We ran r2SCAN on Ni-substituted Cu5Zn8 (5 of 10 Cu sites) and found that its volume change on forming from the elements is -4.28 %, its heat of formation is -0.168 eV/atom and its energy above competing phases is 0.0064 eV/atom.
When PtGa2 with Al on 3 of 14 Ga sites is calculated with r2SCAN, the volume change on forming from the elements is -0.476 %, the heat of formation is -0.707 eV/atom and the energy above competing phases is 0.00092 eV/atom.
When CuAl is calculated with r2SCAN, the volume change on forming from the elements is 0.0821 %, the heat of formation is -46.0 kJ/mol and the energy above competing phases is -6.4 kJ/mol.
When In-substituted Cu5Sn4 (2 of 12 Sn sites) is calculated with r2SCAN, the volume change on forming from the elements is -6.24 %, the heat of formation is -0.0409 eV/atom and the energy above competing phases is 0.0068 eV/atom.
We ran r2SCAN on Ga-substituted CuAl (3 of 10 Al sites) and found that its volume change on forming from the elements is -3.20 %, its heat of formation is -0.198 eV/atom and its energy above competing phases is 0.0023 eV/atom.
We ran r2SCAN on AuSn2 with Pt on 4 of 8 Au sites and Zn on 3 of 16 Sn sites (remark: it fails the test of stability) and found that its volume change on forming from the elements is 2.09 %, its heat of formation is -0.2912 eV/atom and its energy above competing phases is 0.0597 eV/atom.
We ran r2SCAN on Cu-substituted Ag3Sn (4 of 18 Ag sites) and found that its volume change on forming from the elements is -5.66 %, its heat of formation is 0.0267 eV/atom and its energy above competing phases is 0.049 eV/atom.
When crystalline Cu3Al is calculated with r2SCAN, the volume change on forming from the elements is -4.10 %, the heat of formation is -78.0 kJ/mol, the energy above competing phases is -6.0 kJ/mol, the Young's modulus is 142 GPa, the bulk modulus is 152 GPa and the shear modulus is 53 GPa.
We ran r2SCAN on Zn-substituted PtBi2 (2 of 8 Pt sites) (remark: it fails the test of stability) and found that its volume change on forming from the elements is -9.33 %, its heat of formation is -0.164 eV/atom and its energy above competing phases is 0.080 eV/atom.
We ran r2SCAN on PdSb and found that its volume change on forming from the elements is -11.33 %, its heat of formation is -84.16 kJ/mol and its energy above competing phases is -6.58 kJ/mol.
We ran r2SCAN on Pt2Al3 with Co on 2 of 8 Pt sites and found that its volume change on forming from the elements is 0.641 %, its heat of formation is -0.899 eV/atom and its energy above competing phases is 0.041 eV/atom.
When crystalline NiBi3 is calculated with r2SCAN, the volume change on forming from the elements is -8.64 %, the heat of formation is 10.00 kJ/mol and the energy above competing phases is 10.0 kJ/mol.